DFT results

| compound | space group | functional | formation energy [eV/atom] |
|---|---|---|---|
| H₃O₁₁V₄ | No. 7 | r2SCAN+U | -1.98 |